| crystal | space group | theory | result |
|---|---|---|---|
| triclinic NaLi2TiCl6 | P1, no. 1 | r2SCAN+U | field gradient Vzz (Na) 0.118 ×10²¹ V/m²; field gradient's asymmetry (Na) 0.76; quadrupole coupling size (Na) 0.298 MHz; highest NQR line (Na) 0.163 MHz; field gradient Vzz (Ti) 8.82 ×10²¹ V/m²; field gradient's asymmetry (Ti) 0.09 |
| Ba3CrS5 | P63/mcm | r2SCAN+rVV10 | field gradient Vzz (Ba) -14.4 ×10²¹ V/m²; field gradient's asymmetry (Ba) 0.76; quadrupole coupling size (Ba) 82.0 MHz; highest NQR line (Ba) 44.8 MHz; field gradient Vzz (Cr) -0.64 ×10²¹ V/m²; field gradient's asymmetry (Cr) 0.00 |
| orthorhombic La4Ir2Sb | Cmcm, no. 63 | r2SCAN | field gradient Vzz (Sb) -7.18 ×10²¹ V/m²; field gradient's asymmetry (Sb) 0.04; quadrupole coupling size (Sb) 94.3 MHz; highest NQR line (Sb) 28.3 MHz |
| tetragonal Ir4Ga8B | I41/acd, no. 142 | r2SCAN | field gradient Vzz (B) 2.68 ×10²¹ V/m²; field gradient's asymmetry (B) 0.09; quadrupole coupling size (B) 2.63 MHz; highest NQR line (B) 1.32 MHz |
| triclinic CoV3O8 | P1, no. 1 | r2SCAN+U | field gradient Vzz (Co) -0.51 ×10²¹ V/m²; field gradient's asymmetry (Co) 0.50; quadrupole coupling size (Co) 5.20 MHz; highest NQR line (Co) 1.09 MHz |
| KBiSnS3 | P21/m | r2SCAN+rVV10 | field gradient Vzz (K) -1.36 ×10²¹ V/m²; field gradient's asymmetry (K) 0.43; quadrupole coupling size (K) 1.99 MHz; highest NQR line (K) 1.03 MHz; field gradient Vzz (Bi) 3.57 ×10²¹ V/m²; field gradient's asymmetry (Bi) 0.25 |
| tetragonal Y2FeAgC | P4/mmm, no. 123 | r2SCAN | field gradient Vzz (Y) -16.8 ×10²¹ V/m²; field gradient's asymmetry (Y) 0.18; field gradient Vzz (Fe) -12.9 ×10²¹ V/m²; field gradient's asymmetry (Fe) 0.00; field gradient Vzz (Ag) -0.72 ×10²¹ V/m²; field gradient's asymmetry (Ag) 0.00 |
| monoclinic YSc2HfP4 | P2/m, no. 10 | r2SCAN | field gradient Vzz (Y) 0.59 ×10²¹ V/m²; field gradient's asymmetry (Y) 0.04; field gradient Vzz (Hf) -2.83 ×10²¹ V/m²; field gradient's asymmetry (Hf) 0.77; quadrupole coupling size (Hf) 230 MHz; highest NQR line (Hf) 46.2 MHz |
| monoclinic Ca2Fe2Si2N | C2/m, no. 12 | r2SCAN | field gradient Vzz (Si) 2.84 ×10²¹ V/m²; field gradient's asymmetry (Si) 0.53; field gradient Vzz (N) -1.96 ×10²¹ V/m²; field gradient's asymmetry (N) 0.55; quadrupole coupling size (N) 0.966 MHz; highest NQR line (N) 0.857 MHz |
| monoclinic K6HBr5 | C2/m, no. 12 | r2SCAN+rVV10 | field gradient Vzz (H) 0.00 ×10²¹ V/m² |
| Sr2Pt6GaB | R-3m | r2SCAN | field gradient Vzz (Sr) 1.52 ×10²¹ V/m²; field gradient's asymmetry (Sr) 0.00; quadrupole coupling size (Sr) 11.2 MHz; highest NQR line (Sr) 1.87 MHz; field gradient Vzz (Ga) -11.8 ×10²¹ V/m²; field gradient's asymmetry (Ga) 0.00 |
| monoclinic Na2Rh2NpS6 | C2/m, no. 12 | r2SCAN | field gradient Vzz (Na) -0.75 ×10²¹ V/m²; field gradient's asymmetry (Na) 0.37; quadrupole coupling size (Na) 1.90 MHz; highest NQR line (Na) 0.969 MHz; field gradient Vzz (Rh) -1.05 ×10²¹ V/m²; field gradient's asymmetry (Rh) 0.56 |
| monoclinic CSO3ClF3 | P21/c, no. 14 | r2SCAN+rVV10 | field gradient Vzz (Cl) 38.5 ×10²¹ V/m²; field gradient's asymmetry (Cl) 0.05; quadrupole coupling size (Cl) 76.0 MHz; highest NQR line (Cl) 38.0 MHz |
| cubic Mg3Co4Si4 | I-43m, no. 217 | r2SCAN | field gradient Vzz (Mg) -3.00 ×10²¹ V/m²; field gradient's asymmetry (Mg) 0.00; quadrupole coupling size (Mg) 14.4 MHz; highest NQR line (Mg) 4.32 MHz; field gradient Vzz (Co) -4.04 ×10²¹ V/m²; field gradient's asymmetry (Co) 0.00 |
| In8GaSn6 | R-3 | r2SCAN | field gradient Vzz (Ga) 4.81 ×10²¹ V/m²; field gradient's asymmetry (Ga) 0.00; quadrupole coupling size (Ga) 19.9 MHz; highest NQR line (Ga) 9.95 MHz; field gradient Vzz (Sn) 2.55 ×10²¹ V/m²; field gradient's asymmetry (Sn) 0.60 |
| monoclinic Fr2LiF3 | C2/m, no. 12 | r2SCAN | field gradient Vzz (Li) 0.072 ×10²¹ V/m²; field gradient's asymmetry (Li) 0.26; quadrupole coupling size (Li) 0.070 MHz; highest NQR line (Li) 0.035 MHz |
| Na2Tl3GaI6 | C2/m | r2SCAN+rVV10 | field gradient Vzz (Na) 0.08 ×10²¹ V/m²; field gradient's asymmetry (Na) 0.45; quadrupole coupling size (Na) 0.201 MHz; highest NQR line (Na) 0.104 MHz; field gradient Vzz (Ga) 0.45 ×10²¹ V/m²; field gradient's asymmetry (Ga) 0.15 |
| Pd5CuZn6 | Cmmm | r2SCAN | field gradient Vzz (Cu) 3.19 ×10²¹ V/m²; field gradient's asymmetry (Cu) 0.07; quadrupole coupling size (Cu) 17.0 MHz; highest NQR line (Cu) 8.50 MHz |
| cubic Fr2NaTlF6 | Fm-3m, no. 225 | r2SCAN | field gradient Vzz (Fr) 0.00 ×10²¹ V/m²; field gradient Vzz (Na) 0.00 ×10²¹ V/m²; field gradient Vzz (Tl) 0.00 ×10²¹ V/m²; field gradient Vzz (F) 10.1 ×10²¹ V/m²; field gradient's asymmetry (F) 0.00 |
| rhombohedral Cm6ZrO12 | R-3, no. 148 | r2SCAN | field gradient Vzz (Zr) 12.0 ×10²¹ V/m²; field gradient's asymmetry (Zr) 0.00; quadrupole coupling size (Zr) 51.2 MHz; highest NQR line (Zr) 15.4 MHz |
| monoclinic RbGd(SO4)2·H2O | P21/c, no. 14 | r2SCAN | field gradient Vzz (Rb) 2.31 ×10²¹ V/m²; field gradient's asymmetry (Rb) 0.50; quadrupole coupling size (Rb) 7.46 MHz; highest NQR line (Rb) 3.88 MHz; field gradient Vzz (Gd) -4.05 ×10²¹ V/m²; field gradient's asymmetry (Gd) 0.87 |
| rhombohedral Mg2InVO6 | R3, no. 146 | r2SCAN | field gradient Vzz (In) 12.8 ×10²¹ V/m²; field gradient's asymmetry (In) 0.00; quadrupole coupling size (In) 239 MHz; highest NQR line (In) 39.8 MHz; field gradient Vzz (V) 2.34 ×10²¹ V/m²; field gradient's asymmetry (V) 0.00 |
| tetragonal BaGa2Sn2 | I4/mmm, no. 139 | r2SCAN | field gradient Vzz (Ba) -0.81 ×10²¹ V/m²; field gradient's asymmetry (Ba) 0.00; quadrupole coupling size (Ba) 4.64 MHz; highest NQR line (Ba) 2.32 MHz; field gradient Vzz (Ga) -3.81 ×10²¹ V/m²; field gradient's asymmetry (Ga) 0.00 |
| BaAg2Al3 | P6/mmm | r2SCAN | field gradient Vzz (Al) 0.77 ×10²¹ V/m²; field gradient's asymmetry (Al) 0.86; quadrupole coupling size (Al) 2.75 MHz; highest NQR line (Al) 0.743 MHz |